Calculated properties

orthorhombic Cs1 Rb2 S2 Se2 Ta1 (Fmm2)
functional: AM05
hole mass (harmonic mean over directions): 1.565 m_e

Cu2B2S3Se (Pc)
functional: DFT (r2SCAN)
hole mass (harmonic mean over directions): 0.519 m_e
energy relative to the C2 order with 50% unlike pairs: 3.100 meV/atom

orthorhombic C1 F1 I3 (Pnma), at p = 4.5 GPa
functional: r2SCAN+D3(BJ)
hole mass (harmonic mean over directions): 0.802 m_e

trigonal As2 Cl2 O6 Ti1 (P$\bar{3}$)
functional: SCAN+rVV10
remark: doubtful
hole mass (harmonic mean over directions): 3.400 m_e

tetragonal Cl4 Cs2 I2 Sn1 (I4/mmm)
functional: hybrid DFT (HSE06)
hole mass (harmonic mean over directions): 1.321 m_e

MgHgZnSe3 (P63mc), at 6 GPa
functional: DFT (r2SCAN)
hole mass (harmonic mean over directions): 0.323 m_e

monoclinic Cl6 Mg1 Zn2 (C2/m)
functional: vdW-DF-cx
remark: doubtful
hole mass (harmonic mean over directions): 1.486 m_e

monoclinic Al1 Ga1 Se2 (Cm)
functional: TASK
hole mass (harmonic mean over directions): 0.590 m_e

rhombohedral Cs3 Cu1 P1 Rb2 Sb1 (R3m)
functional: revTPSS
hole mass (harmonic mean over directions): 1.140 m_e

InLaTe2 (R3m)
functional: DFT (r2SCAN)
hole mass (harmonic mean over directions): 0.263 m_e

monoclinic As2 Ba1 Cl8 (C2/m)
functional: r2SCAN+D3(BJ)
remark: doubtful
hole mass (harmonic mean over directions): 2.207 m_e

hexagonal Ba1 Ge3 O4 (P$\bar{6}$2c), +2.4% (10$\bar{1}$0) biaxial strain, out-of-plane dimension fixed
functional: DFT (PBEsol)
hole mass (harmonic mean over directions): 0.861 m_e
energy relative to the unstrained cell: 6.824 meV/atom
mean in-plane stress, positive in tension: 2.763 GPa